Computed values

Calculations on HfCo2Be in No. 225 with r²SCAN yield a conventional cell volume of 196.5 Å³ and a number of formula units Z of 4.